Calculated properties

We ran r2SCAN with HSE06 band edges on V_Rb in orthorhombic RbNa2BO3 in Pmmn (remark: further charges may be stable) and found that its zero-phonon line (ZPL) for electron capture at q = 0 is 3.43 eV, its structural relaxation energy after a defect of charge 0 captures an electron is 0.92 eV, its mean phonon energy Eph for capture of an electron by the 0 charge state is 73 meV, its lower bound on the electron–phonon coupling strength (Huang–Rhys S) for electron capture at defect charge 0 is 12.6, its classical barrier for nonradiative electron capture in the 0 charge state is 1.70 eV and its PL peak position for radiative electron capture by the 0 charge state is 2.51 eV.

When Mn_i in beta-Si3N4 is calculated with r2SCAN with HSE06 band edges, the zero-phonon line (ZPL) for electron capture at q = +2 is 2.99 eV, the structural relaxation energy after a defect of charge +2 captures an electron is 0.56 eV, the mean phonon energy Eph for capture of an electron by the +2 charge state is 88 meV, the lower bound on the electron–phonon coupling strength (Huang–Rhys S) for electron capture at defect charge +2 is 6.3, the classical barrier for nonradiative electron capture in the +2 charge state is 2.67 eV and the PL peak position for radiative electron capture by the +2 charge state is 2.44 eV.

When Te_Ge in rhombohedral MgGeTe2 in R-3m is calculated with r2SCAN+rVV10 with HSE06 band edges (remark: further charges may be stable), the zero-phonon line (ZPL) for electron capture at q = +1 is 0.46 eV, the structural relaxation energy after a defect of charge +1 captures an electron is 0.18 eV, the mean phonon energy Eph for capture of an electron by the +1 charge state is 12 meV, the lower bound on the electron–phonon coupling strength (Huang–Rhys S) for electron capture at defect charge +1 is 14.9, the classical barrier for nonradiative electron capture in the +1 charge state is 0.10 eV and the PL peak position for radiative electron capture by the +1 charge state is 0.28 eV.

When Br_S in orthorhombic CsCuS4 (cesium copper sulfide) in P212121 (Wyck. 4a, frac. coords. 0.18 0.9 0.1) is calculated with r2SCAN+rVV10 with HSE06 band edges, the zero-phonon line (ZPL) for electron capture at q = 0 is 1.50 eV, the structural relaxation energy after a defect of charge 0 captures an electron is 0.23 eV, the mean phonon energy Eph for capture of an electron by the 0 charge state is 23 meV, the lower bound on the electron–phonon coupling strength (Huang–Rhys S) for electron capture at defect charge 0 is 10.3, the classical barrier for nonradiative electron capture in the 0 charge state is 1.72 eV and the PL peak position for radiative electron capture by the 0 charge state is 1.27 eV.

We ran r2SCAN with HSE06 band edges on V_Ta in monoclinic LiTa3O8 (lithium tantalum oxide) in C2/c (on the 8f position with (x, y, z) = (0.24, 0.09, 0.75)) and found that its no-phonon line energy for hole trapping by the defect in charge state -3 is 2.53 eV.

We ran r2SCAN with HSE06 band edges on S_F in orthorhombic NH4CsF2 in Pnma (crystallographic site 4c, frac. coords. [0.26, 0.25, 0.5]) (remark: further charges may be stable) and found that its no-phonon line energy for hole trapping by the defect in charge state -1 is 4.33 eV, its relaxation energy for hole capture in charge state -1 is 1.38 eV, its ⟨ħω⟩ (h⁺ capture, initial q = -1) is 139 meV, its classical barrier for nonradiative hole capture in charge state -1 is 1.57 eV, its emission maximum assuming radiative hole capture by a center of charge -1 is 2.95 eV and its FWHM at 300 K of the luminescence from hole capture by a centre of charge -1 is 1.04 eV.

We ran r2SCAN+rVV10 with HSE06 band edges on Hf_Ac in monoclinic Cs2Ac2ZrSe6 (cesium actinium zirconium selenide) in C2/m (remark: further charges may be stable) and found that its no-phonon line energy for hole trapping by the defect in charge state 0 is 2.32 eV, its relaxation energy for hole capture in charge state 0 is 0.29 eV, its ⟨ħω⟩ (h⁺ capture, initial q = 0) is 20 meV, its lower-bound estimate of the Huang–Rhys parameter S for hole trapping in charge state 0 is 14.2, its classical barrier for nonradiative hole capture in charge state 0 is 3.54 eV and its emission maximum assuming radiative hole capture by a center of charge 0 is 2.03 eV.

When Cl on Se's site in Ge4Se9 in Pca21 (site 4a at 0.15 0.34 0.48) is calculated with r2SCAN+rVV10 with HSE06 band edges, the no-phonon line energy for hole trapping by the defect in charge state 0 is 1.16 eV, the relaxation energy for hole capture in charge state 0 is 0.76 eV, the ⟨ħω⟩ (h⁺ capture, initial q = 0) is 14 meV, the lower-bound estimate of the Huang–Rhys parameter S for hole trapping in charge state 0 is 53.0 and the classical barrier for nonradiative hole capture in charge state 0 is 0.05 eV.

We ran r2SCAN with HSE06 band edges on V_Ca in cubic CaIn2O4 (calcium indium oxide) in Fd-3m and found that its zero-phonon line (ZPL) for electron capture at q = -1 is 1.62 eV, its structural relaxation energy after a defect of charge -1 captures an electron is 0.97 eV, its mean phonon energy Eph for capture of an electron by the -1 charge state is 50 meV, its lower bound on the electron–phonon coupling strength (Huang–Rhys S) for electron capture at defect charge -1 is 19.5, its classical barrier for nonradiative electron capture in the -1 charge state is 0.11 eV and its PL peak position for radiative electron capture by the -1 charge state is 0.65 eV.

When Al on Ge's site in BaGe4O9 in P321 (site 1a at 0 0 0) is calculated with DFT-HSE06 (remark: The perfect crystal gains by a distortion that a defect or a carrier set off in another calculation, so it is probably unstable at 0 K, and these numbers are for the undistorted form), the zero-phonon line (ZPL) for electron capture at q = 0 is 4.25 eV, the structural relaxation energy after a defect of charge 0 captures an electron is 1.38 eV, the mean phonon energy Eph for capture of an electron by the 0 charge state is 59 meV, the lower bound on the electron–phonon coupling strength (Huang–Rhys S) for electron capture at defect charge 0 is 23.2, the classical barrier for nonradiative electron capture in the 0 charge state is 1.49 eV and the PL peak position for radiative electron capture by the 0 charge state is 2.87 eV.

When Cd_K in NaCl-type KH is calculated with r2SCAN with HSE06 band edges (remark: further charges may be stable), the no-phonon line energy for hole trapping by the defect in charge state -1 is 2.92 eV, the relaxation energy for hole capture in charge state -1 is 1.52 eV, the ⟨ħω⟩ (h⁺ capture, initial q = -1) is 54 meV, the classical barrier for nonradiative hole capture in charge state -1 is 0.32 eV, the emission maximum assuming radiative hole capture by a center of charge -1 is 1.39 eV and the FWHM at 300 K of the luminescence from hole capture by a centre of charge -1 is 0.76 eV.

We ran r2SCAN+rVV10 with HSE06 band edges on V_Se in zinc-blende CdSe and found that its zero-phonon line (ZPL) for electron capture at q = +1 is 0.90 eV, its structural relaxation energy after a defect of charge +1 captures an electron is 0.93 eV, its mean phonon energy Eph for capture of an electron by the +1 charge state is 8 meV, its lower bound on the electron–phonon coupling strength (Huang–Rhys S) for electron capture at defect charge +1 is 122.2 and its classical barrier for nonradiative electron capture in the +1 charge state is 0.00 eV.

We ran r2SCAN with HSE06 band edges on Co_Cd in rhombohedral CdCN2 in R-3m and found that its no-phonon line energy for hole trapping by the defect in charge state -1 is 2.88 eV, its relaxation energy for hole capture in charge state -1 is 0.47 eV, its ⟨ħω⟩ (h⁺ capture, initial q = -1) is 117 meV and its emission maximum assuming radiative hole capture by a center of charge -1 is 2.41 eV.

We ran r2SCAN with HSE06 band edges on interstitial Mg in MgSeO4 in Cmcm (remark: further charges may be stable) and found that its no-phonon line energy for hole trapping by the defect in charge state +1 is 3.19 eV, its relaxation energy for hole capture in charge state +1 is 2.35 eV, its ⟨ħω⟩ (h⁺ capture, initial q = +1) is 51 meV, its lower-bound estimate of the Huang–Rhys parameter S for hole trapping in charge state +1 is 46.4 and its classical barrier for nonradiative hole capture in charge state +1 is 0.08 eV.

When Cl on O's site in NaVO2F2 in P21 (site 2a at 0.22 0.04 0.56) is calculated with r2SCAN with HSE06 band edges (remark: further charges may be stable), the no-phonon line energy for hole trapping by the defect in charge state 0 is 2.56 eV, the relaxation energy for hole capture in charge state 0 is 0.83 eV, the ⟨ħω⟩ (h⁺ capture, initial q = 0) is 78 meV, the lower-bound estimate of the Huang–Rhys parameter S for hole trapping in charge state 0 is 10.6 and the emission maximum assuming radiative hole capture by a center of charge 0 is 1.73 eV.

When V_O in monoclinic BaMoO4 (barium molybdenum oxide) in P21/m (Wyckoff 2e, x = 0.8, y = 0.25, z = 0.79) is calculated with r2SCAN with HSE06 band edges (remark: further charges may be stable), the no-phonon line energy for hole trapping by the defect in charge state +1 is 2.88 eV, the relaxation energy for hole capture in charge state +1 is 0.91 eV, the ⟨ħω⟩ (h⁺ capture, initial q = +1) is 81 meV, the lower-bound estimate of the Huang–Rhys parameter S for hole trapping in charge state +1 is 11.3, the classical barrier for nonradiative hole capture in charge state +1 is 1.06 eV and the emission maximum assuming radiative hole capture by a center of charge +1 is 1.97 eV.

When C_O in calcite-type InBO3 is calculated with r2SCAN with HSE06 band edges (remark: further charges may be stable), the zero-phonon line (ZPL) for electron capture at q = +2 is 2.63 eV and the classical barrier for nonradiative electron capture in the +2 charge state is 0.00 eV.

When V_O in alpha-Y2TiO5 (crystallographic site 4c, frac. coords. [0.27, 0.25, 0.38]) is calculated with r2SCAN with HSE06 band edges (remark: further charges may be stable), the no-phonon line energy for hole trapping by the defect in charge state +1 is 3.60 eV, the relaxation energy for hole capture in charge state +1 is 1.12 eV, the ⟨ħω⟩ (h⁺ capture, initial q = +1) is 59 meV, the lower-bound estimate of the Huang–Rhys parameter S for hole trapping in charge state +1 is 19.0, the classical barrier for nonradiative hole capture in charge state +1 is 1.36 eV and the emission maximum assuming radiative hole capture by a center of charge +1 is 2.48 eV.

When Cl_O in wolframite-type MgMoO4 (Wyckoff position 4g (0.28, 0.39, 0.06)) is calculated with r2SCAN with HSE06 band edges (remark: further charges may be stable), the no-phonon line energy for hole trapping by the defect in charge state 0 is 3.05 eV, the relaxation energy for hole capture in charge state 0 is 0.77 eV, the ⟨ħω⟩ (h⁺ capture, initial q = 0) is 81 meV, the lower-bound estimate of the Huang–Rhys parameter S for hole trapping in charge state 0 is 9.6, the classical barrier for nonradiative hole capture in charge state 0 is 1.67 eV and the emission maximum assuming radiative hole capture by a center of charge 0 is 2.27 eV.

We ran r2SCAN with HSE06 band edges on interstitial O in corundum-type In2O3 in R-3c and found that its zero-phonon line (ZPL) for electron capture at q = +1 is 1.68 eV, its structural relaxation energy after a defect of charge +1 captures an electron is 0.86 eV, its mean phonon energy Eph for capture of an electron by the +1 charge state is 68 meV, its lower bound on the electron–phonon coupling strength (Huang–Rhys S) for electron capture at defect charge +1 is 12.7 and its PL peak position for radiative electron capture by the +1 charge state is 0.81 eV.

When V_Ga in orthorhombic CaGa2O4 (calcium gallium oxide) in Pna21 (Wyck. 4a, frac. coords. 0.15 0.24 0.35) is calculated with r2SCAN with HSE06 band edges (remark: further charges may be stable), the no-phonon line energy for hole trapping by the defect in charge state -3 is 2.47 eV, the relaxation energy for hole capture in charge state -3 is 0.76 eV, the ⟨ħω⟩ (h⁺ capture, initial q = -3) is 43 meV, the lower-bound estimate of the Huang–Rhys parameter S for hole trapping in charge state -3 is 17.7, the classical barrier for nonradiative hole capture in charge state -3 is 0.96 eV and the emission maximum assuming radiative hole capture by a center of charge -3 is 1.71 eV.

We ran r2SCAN with HSE06 band edges on V_Cd in rhombohedral TlCd(NO2)3 in R3 (remark: further charges may be stable) and found that its zero-phonon line (ZPL) for electron capture at q = -1 is 1.84 eV, its structural relaxation energy after a defect of charge -1 captures an electron is 1.32 eV, its mean phonon energy Eph for capture of an electron by the -1 charge state is 96 meV and its classical barrier for nonradiative electron capture in the -1 charge state is 0.05 eV.

We ran r2SCAN with HSE06 band edges on N_O in cubic Mg2GeO4 in Fd-3m and found that its no-phonon line energy for hole trapping by the defect in charge state -1 is 3.14 eV, its relaxation energy for hole capture in charge state -1 is 1.11 eV, its ⟨ħω⟩ (h⁺ capture, initial q = -1) is 66 meV, its lower-bound estimate of the Huang–Rhys parameter S for hole trapping in charge state -1 is 16.8, its classical barrier for nonradiative hole capture in charge state -1 is 0.92 eV and its emission maximum assuming radiative hole capture by a center of charge -1 is 2.03 eV.

When Ba_Sr in beta-SrNH is calculated with r2SCAN with HSE06 band edges, the zero-phonon line (ZPL) for electron capture at q = +1 is 2.95 eV, the structural relaxation energy after a defect of charge +1 captures an electron is 0.65 eV, the mean phonon energy Eph for capture of an electron by the +1 charge state is 45 meV, the lower bound on the electron–phonon coupling strength (Huang–Rhys S) for electron capture at defect charge +1 is 14.5, the classical barrier for nonradiative electron capture in the +1 charge state is 2.02 eV and the PL peak position for radiative electron capture by the +1 charge state is 2.29 eV.

When S_O in alpha-Ga2O3 in R-3c is calculated with r2SCAN with HSE06 band edges (remark: further charges may be stable), the zero-phonon line (ZPL) for electron capture at q = +2 is 2.62 eV, the structural relaxation energy after a defect of charge +2 captures an electron is 2.56 eV, the mean phonon energy Eph for capture of an electron by the +2 charge state is 52 meV, the lower bound on the electron–phonon coupling strength (Huang–Rhys S) for electron capture at defect charge +2 is 48.9 and the classical barrier for nonradiative electron capture in the +2 charge state is 0.00 eV.

We ran r2SCAN with HSE06 band edges on interstitial Ge in Sr2GeO4 in P21/c (remark: further charges may be stable) and found that its no-phonon line energy for hole trapping by the defect in charge state +3 is 2.89 eV, its relaxation energy for hole capture in charge state +3 is 2.31 eV, its ⟨ħω⟩ (h⁺ capture, initial q = +3) is 43 meV, its lower-bound estimate of the Huang–Rhys parameter S for hole trapping in charge state +3 is 53.3 and its classical barrier for nonradiative hole capture in charge state +3 is 0.04 eV.

We ran r2SCAN with HSE06 band edges on N_O in monoclinic HoTaO4 (holmium tantalum oxide) in C2/c (on the 8f position with (x, y, z) = (0.24, 0.47, 0.21)) and found that its zero-phonon line (ZPL) for electron capture at q = 0 is 3.84 eV, its structural relaxation energy after a defect of charge 0 captures an electron is 1.22 eV, its mean phonon energy Eph for capture of an electron by the 0 charge state is 52 meV, its lower bound on the electron–phonon coupling strength (Huang–Rhys S) for electron capture at defect charge 0 is 23.6 and its PL peak position for radiative electron capture by the 0 charge state is 2.62 eV.

When La on Ca's site in Sr2CaWO6 in P21/c is calculated with r2SCAN with HSE06 band edges (remark: further charges may be stable), the no-phonon line energy for hole trapping by the defect in charge state 0 is 4.06 eV, the relaxation energy for hole capture in charge state 0 is 0.82 eV, the ⟨ħω⟩ (h⁺ capture, initial q = 0) is 82 meV, the lower-bound estimate of the Huang–Rhys parameter S for hole trapping in charge state 0 is 10.0, the classical barrier for nonradiative hole capture in charge state 0 is 3.20 eV and the emission maximum assuming radiative hole capture by a center of charge 0 is 3.24 eV.

We ran r2SCAN with HSE06 band edges on As_i in trigonal CaZn2As2 (calcium zinc arsenide) in P-3m1 and found that its zero-phonon line (ZPL) for electron capture at q = 0 is 1.02 eV, its structural relaxation energy after a defect of charge 0 captures an electron is 0.24 eV, its mean phonon energy Eph for capture of an electron by the 0 charge state is 25 meV, its lower bound on the electron–phonon coupling strength (Huang–Rhys S) for electron capture at defect charge 0 is 9.7, its classical barrier for nonradiative electron capture in the 0 charge state is 0.63 eV and its PL peak position for radiative electron capture by the 0 charge state is 0.78 eV.

When P vacancy in CdSiP2 in I-42d is calculated with r2SCAN with HSE06 band edges (remark: further charges may be stable), the no-phonon line energy for hole trapping by the defect in charge state -1 is 1.07 eV, the relaxation energy for hole capture in charge state -1 is 0.17 eV, the ⟨ħω⟩ (h⁺ capture, initial q = -1) is 33 meV, the classical barrier for nonradiative hole capture in charge state -1 is 1.20 eV, the emission maximum assuming radiative hole capture by a center of charge -1 is 0.90 eV and the FWHM at 300 K of the luminescence from hole capture by a centre of charge -1 is 0.23 eV.

When Sr on Mg's site in Sr2MgMoO6 in I4/m is calculated with r2SCAN with HSE06 band edges, the zero-phonon line (ZPL) for electron capture at q = +1 is 2.56 eV, the structural relaxation energy after a defect of charge +1 captures an electron is 1.33 eV, the mean phonon energy Eph for capture of an electron by the +1 charge state is 56 meV, the lower bound on the electron–phonon coupling strength (Huang–Rhys S) for electron capture at defect charge +1 is 23.6, the classical barrier for nonradiative electron capture in the +1 charge state is 0.28 eV and the PL peak position for radiative electron capture by the +1 charge state is 1.23 eV.

We ran r2SCAN with HSE06 band edges on V_Si in tetragonal GeSi3 in P-4m2 (crystallographic site 1c, frac. coords. [0.5, 0.5, 0.5]) (remark: further charges may be stable) and found that its zero-phonon line (ZPL) for electron capture at q = 0 is 0.48 eV.